{"formula": "In1 Y3", "sg": "P6₃/mmc, no. 194", "xc": "PET-OMat, by thermodynamic integration", "melting point by a universal potential [K]": 1057, "heat of fusion by a universal potential [kJ/mol]": 38.4, "change of volume on melting by a universal potential [%]": 4.8}
{"formula": "face-centered cubic elemental ruthenium (Ru)", "xc": "PET-OMAD-S (machine-learned potential)", "mean linear thermal expansion coefficient at 300 K [10⁻⁶/K]": 7.383, "mean Grüneisen parameter at 300 K": 2.480, "heat capacity at constant pressure at 300 K [J/(mol K)]": 23.89, "entropy at 298.15 K [J/(mol K)]": 30.33, "experiment": "Ru (P63/mmc): linear thermal expansion coefficient 6.4 10⁻⁶/K (298 K); Ru (hcp, P63/mmc): heat capacity 24.2 J/(mol K) (293 K), standard entropy 28.53 J/(mol K) (298 K)"}
{"formula": "InAlN2", "sg": "P3m1", "xc": "PET-OMAD-S (machine-learned potential)", "lowest optical phonon at the zone centre (negative if imaginary) [cm⁻¹]": 136.7, "mean linear thermal expansion coefficient at 300 K [10⁻⁶/K]": 3.118, "thermal expansion coefficient across the c axis at 300 K [10⁻⁶/K]": 3.787, "thermal expansion coefficient along the c axis at 300 K [10⁻⁶/K]": 1.781, "mean Grüneisen parameter at 300 K": 0.647, "heat capacity at constant pressure at 300 K [J/(mol K)]": 71.64}
{"formula": "hexagonal La2O2S", "sg": "P-3m1", "case": "at 8 GPa", "xc": "GGA-PBEsol", "lowest optical phonon at the zone centre (negative if imaginary) [cm⁻¹]": 115.8, "mean linear thermal expansion coefficient at 300 K [10⁻⁶/K]": 6.057, "mean Grüneisen parameter at 300 K": 1.301, "heat capacity at constant pressure at 300 K [J/(mol K)]": 108.45, "entropy at 298.15 K [J/(mol K)]": 121.95, "experiment": "La2O2S (hexagonal, P-3m1) at ambient pressure: linear thermal expansion coefficient 6 10⁻⁶/K (single crystal, along c)"}
{"formula": "B1 Bi3 Zr5", "sg": "P6₃/mcm, no. 193", "xc": "a learned potential, quasi-harmonic to first order, at constant pressure, on a structure that the potential relaxed and DFT didn't", "heat capacity at constant pressure at 300 K by a learned potential [J/(mol K)]": 211.5}
{"formula": "Li2 Pd1 Sb1", "sg": "F4̄3m, no. 216", "xc": "LDA", "lowest optical phonon at the zone centre (negative if imaginary) [cm⁻¹]": 138.7, "mean linear thermal expansion coefficient at 300 K [10⁻⁶/K]": 17.15, "mean Grüneisen parameter at 300 K": 1.738, "heat capacity at constant pressure at 300 K [J/(mol K)]": 92.40, "entropy at 298.15 K [J/(mol K)]": 120.24}
{"formula": "Br1 Cl3 Na4", "sg": "Pm3̄m, no. 221", "xc": "PET-OMAD-S (machine-learned potential)", "mean linear thermal expansion coefficient at 300 K [10⁻⁶/K]": 40.76, "mean Grüneisen parameter at 300 K": 1.710, "heat capacity at constant pressure at 300 K [J/(mol K)]": 204.56, "entropy at 298.15 K [J/(mol K)]": 306.96}
{"formula": "CuSnTaS5", "sg": "P21/m", "xc": "PET-MAD, harmonic, at constant volume, on a structure that the potential relaxed and DFT didn't", "harmonic heat capacity at 298 K by a learned potential [J/(mol K)]": 180.8}
{"formula": "Ge1 Ir1 Ti1", "sg": "Pnma, no. 62", "case": "element: Ge", "xc": "a learned potential, harmonic, at constant volume, on a structure that the potential relaxed and DFT didn't", "harmonic heat capacity at 298 K by a learned potential [J/(mol K)]": 69.6}
{"formula": "Ga1 Ni1 Pd2 Zn4", "sg": "I4/mcm, no. 140", "xc": "a learned potential, quasi-harmonic to first order, at constant pressure, on a structure that the potential relaxed and DFT didn't", "heat capacity at constant pressure at 300 K by a learned potential [J/(mol K)]": 196.0}
{"formula": "Heusler LuCu₂In", "xc": "PET-OMAD-S (machine-learned potential)", "lowest optical phonon at the zone centre (negative if imaginary) [cm⁻¹]": 107.3, "mean linear thermal expansion coefficient at 300 K [10⁻⁶/K]": 18.19, "mean Grüneisen parameter at 300 K": 2.173, "heat capacity at constant pressure at 300 K [J/(mol K)]": 100.64, "entropy at 298.15 K [J/(mol K)]": 169.92}
{"formula": "Al3 Pt2", "sg": "P3̄m1, no. 164", "xc": "r2SCAN, harmonic, at constant volume", "harmonic heat capacity at 298 K by r2SCAN [J/(mol K)]": 112.5}
{"formula": "SrPa2O6", "sg": "P-3m1", "xc": "PBEsol, harmonic, at constant volume", "harmonic heat capacity at 298 K by PBEsol [J/(mol K)]": 181.8}
{"formula": "TaB3", "sg": "C2/m", "xc": "PET-MAD, harmonic (on a structure that the potential relaxed and DFT didn't)", "ratio of the lowest phonon gap's upper edge to its lower (1 if there is no gap) by a learned potential": 1.47, "zero-point energy by a learned potential [meV per atom]": 93.8, "vibrational entropy at 298 K by a learned potential [J/(mol K)]": 55.2, "harmonic heat capacity at 298 K by a learned potential [J/(mol K)]": 61.6}
{"formula": "hexagonal close-packed rhenium (Re)", "xc": "GGA-PBEsol", "entropy at 298.15 K [J/(mol K)]": 36.55, "experiment": "standard entropy 8.887 cal/(mol K) (hexagonal close-packed, 298.16 K)"}
{"formula": "xenotime yttrium(III) phosphate (YPO4)", "sg": "I4₁/amd, no. 141", "xc": "r2SCAN, quasi-harmonic to first order, at constant pressure, with the electrons' part, if any", "heat capacity at constant pressure at 300 K by r2SCAN [J/(mol K)]": 99.0, "experiment": "heat capacity 103.81 J/(mol K) (298 K)"}
{"formula": "Ag1 Ru3", "sg": "P4/mmm, no. 123", "xc": "GGA-PBEsol", "lowest optical phonon at the zone centre (negative if imaginary) [cm⁻¹]": 113.6, "mean linear thermal expansion coefficient at 300 K [10⁻⁶/K]": 10.09, "mean Grüneisen parameter at 300 K": 2.607, "heat capacity at constant pressure at 300 K [J/(mol K)]": 100.72, "entropy at 298.15 K [J/(mol K)]": 137.52}
{"formula": "Cu4 Na1 S4", "sg": "C2/m, no. 12", "xc": "PBEsol, harmonic", "ratio of the lowest phonon gap's upper edge to its lower (1 if there is no gap) by PBEsol": 1.23, "zero-point energy by PBEsol [meV per atom]": 33.9, "vibrational entropy at 298 K by PBEsol [J/(mol K)]": 298.8, "harmonic heat capacity at 298 K by PBEsol [J/(mol K)]": 207.9}
{"formula": "Co1 Fe4 O8 Zn1", "sg": "F4̄3m, no. 216", "case": "element: Fe", "xc": "PET-OMat, harmonic, at constant volume, on a structure that the potential relaxed and DFT didn't", "harmonic heat capacity at 298 K by a learned potential [J/(mol K)]": 274}
{"formula": "Fe4 Pt2 Y1", "sg": "P4₂/mnm, no. 136", "xc": "PBEsol, harmonic", "ratio of the lowest phonon gap's upper edge to its lower (1 if there is no gap) by PBEsol": 1, "zero-point energy by PBEsol [meV per atom]": 29.0, "vibrational entropy at 298 K by PBEsol [J/(mol K)]": 252.7}
{"formula": "L12 PdPt₃", "xc": "PET-OMAD-S (machine-learned potential)", "mean linear thermal expansion coefficient at 300 K [10⁻⁶/K]": 9.407, "mean Grüneisen parameter at 300 K": 2.669, "heat capacity at constant pressure at 300 K [J/(mol K)]": 98.32, "entropy at 298.15 K [J/(mol K)]": 153.28}
{"formula": "Ag1 Lu1 Mg1 S3", "sg": "P3m1, no. 156", "xc": "r2SCAN, harmonic", "ratio of the lowest phonon gap's upper edge to its lower (1 if there is no gap) by r2SCAN": 1, "zero-point energy by r2SCAN [meV per atom]": 33.1, "vibrational entropy at 298 K by r2SCAN [J/(mol K)]": 210.0}
{"formula": "Ba1 Bi1 Pd1", "sg": "P6₃/mmc, no. 194", "xc": "PBEsol, harmonic", "ratio of the lowest phonon gap's upper edge to its lower (1 if there is no gap) by PBEsol": 1.08, "zero-point energy by PBEsol [meV per atom]": 15.2, "vibrational entropy at 298 K by PBEsol [J/(mol K)]": 156.0}
{"formula": "Co1 Ni3 O4", "sg": "R3̄m, no. 166", "xc": "harmonic phonons (r2SCAN+U, with PBEsol+U's Born charges)", "ratio of the lowest phonon gap's upper edge to its lower (1 if there is no gap) by r2SCAN+U": 1, "zero-point energy by r2SCAN+U [meV per atom]": 59.2, "vibrational entropy at 298 K by r2SCAN+U [J/(mol K)]": 152.0, "harmonic heat capacity at 298 K by r2SCAN+U [J/(mol K)]": 162.4}
{"formula": "AlBNP", "sg": "P3m1", "xc": "GGA-PBEsol", "lowest optical phonon at the zone centre (negative if imaginary) [cm⁻¹]": 177.9, "mean linear thermal expansion coefficient at 300 K [10⁻⁶/K]": 2.986, "thermal expansion coefficient across the c axis at 300 K [10⁻⁶/K]": 3.444, "thermal expansion coefficient along the c axis at 300 K [10⁻⁶/K]": 2.071, "mean Grüneisen parameter at 300 K": 0.678, "heat capacity at constant pressure at 300 K [J/(mol K)]": 62.44}
{"formula": "Na2 O6 Sb1 Ta1", "sg": "P2₁/c, no. 14", "case": "element: Sb", "xc": "r2SCAN, harmonic", "ratio of the lowest phonon gap's upper edge to its lower (1 if there is no gap) by r2SCAN": 1.19, "zero-point energy by r2SCAN [meV per atom]": 64.5, "vibrational entropy at 298 K by r2SCAN [J/(mol K)]": 200, "mean frequency of Sb's vibrations by r2SCAN [cm⁻¹]": 255, "mean force constant of Sb by r2SCAN [N/m]": 594, "root-mean-square displacement of Sb along one axis at 0 K by r2SCAN [Å]": 0.0269}
{"formula": "Al1 Ru2 W1", "sg": "Fm3̄m, no. 225", "xc": "GGA-PBEsol", "lowest optical phonon at the zone centre (negative if imaginary) [cm⁻¹]": 147.3, "mean linear thermal expansion coefficient at 300 K [10⁻⁶/K]": 7.725, "mean Grüneisen parameter at 300 K": 2.309, "heat capacity at constant pressure at 300 K [J/(mol K)]": 96.12, "entropy at 298.15 K [J/(mol K)]": 125.96}
{"formula": "Ca1 S2 Sr1", "sg": "P4/mmm, no. 123", "xc": "LDA", "mean linear thermal expansion coefficient at 300 K [10⁻⁶/K]": 12.85, "mean Grüneisen parameter at 300 K": 1.481, "heat capacity at constant pressure at 300 K [J/(mol K)]": 94.72, "entropy at 298.15 K [J/(mol K)]": 122.40}
{"formula": "Ag1 Te3 Ti1 Tl1", "sg": "P2₁/m, no. 11", "xc": "a learned potential, harmonic, on a structure that the potential relaxed and DFT didn't", "ratio of the lowest phonon gap's upper edge to its lower (1 if there is no gap) by a learned potential": 1.03, "zero-point energy by a learned potential [meV per atom]": 19.6, "vibrational entropy at 298 K by a learned potential [J/(mol K)]": 280.2}
{"formula": "kotulskite (palladium monotelluride) (PdTe)", "xc": "PET-OMAD-S (machine-learned potential)", "lowest optical phonon at the zone centre (negative if imaginary) [cm⁻¹]": 83.59, "mean linear thermal expansion coefficient at 300 K [10⁻⁶/K]": 13.17, "thermal expansion coefficient across the c axis at 300 K [10⁻⁶/K]": 12.85, "thermal expansion coefficient along the c axis at 300 K [10⁻⁶/K]": 13.83, "mean Grüneisen parameter at 300 K": 2.253, "heat capacity at constant pressure at 300 K [J/(mol K)]": 49.98, "experiment": "heat capacity 12.23 cal/(mol K) (298 K)"}
{"formula": "rock-salt calcium monoselenide (CaSe)", "xc": "GGA-PBEsol", "mean linear thermal expansion coefficient at 300 K [10⁻⁶/K]": 14.64, "mean Grüneisen parameter at 300 K": 1.468, "heat capacity at constant pressure at 300 K [J/(mol K)]": 48.48, "entropy at 298.15 K [J/(mol K)]": 69.86, "experiment": "heat capacity 48.1 J/(mol K) (B1, 298.15 K), standard entropy 66.94 J/(mol K)"}
{"formula": "Hg1 Te1 Th2", "sg": "Fm3̄m, no. 225", "case": "element: Te", "xc": "PBEsol, harmonic", "ratio of the lowest phonon gap's upper edge to its lower (1 if there is no gap) by PBEsol": 1, "zero-point energy by PBEsol [meV per atom]": 14.2, "vibrational entropy at 298 K by PBEsol [J/(mol K)]": 213.2, "harmonic heat capacity at 298 K by PBEsol [J/(mol K)]": 98.4, "mean frequency of Te's vibrations by PBEsol [cm⁻¹]": 100, "root-mean-square displacement of Te along one axis at 298 K by PBEsol [Å]": 0.139}